kawazulite (Bi₂Te₂Se)
functional: rVV10
cell volume (hexagonal axes): 510.2 Å³
number of formula units Z: 3

hexagonal InTi₄SiN₂ [P6̄m2]
functional: r2SCAN+SOC
volume of the unit cell: 106.4 Å³
number of formula units Z: 1

BiSb [R3m]
functional: DFT-PBE
conventional cell volume (hexagonal axes): 206.3 Å³
number of formula units Z: 3
volume per atom: 34.38 Å³

cubic NiSe [F4̄3m]
functional: PET-OMat-S (machine-learned potential)
unit cell volume (8 atoms): 150.7 Å³
volume per atom: 18.84 Å³

tetragonal Ni₁₅Mn₄V [P4/mmm]
functional: DFT (r2SCAN)
cell volume V (20 atoms): 222.2 Å³

hexagonal Cd₂Ca [P6/mmm]
functional: DFT (r2SCAN)
cell volume V (Z = 1): 77.73 Å³
volume per atom: 25.91 Å³

Nb5Cr [Cmmm]
functional: DFT-PBEsol
unit cell volume (Z = 2): 197.9 Å³
volume per atom: 16.49 Å³

trigonal Bi₂Cd [P3̄m1]
functional: DFT-PBEsol
unit-cell volume: 90.09 Å³
number of formula units Z: 1

Mg4CoRh3Si2 [Amm2]
functional: DFT (r2SCAN)
cell volume V (Z = 2): 309.3 Å³

monoclinic PbCa₄I₄ [C2/m]
functional: rev-vdW-DF2
conventional cell volume (18 atoms): 681.8 Å³

V5Ir [Cmmm]
functional: BEEF-vdW
unit cell volume (12 atoms): 161.9 Å³

monoclinic AuNa₄I₂Cl [P2/m]
functional: r2SCAN+D4
unit-cell volume: 228.4 Å³
number of formula units Z: 1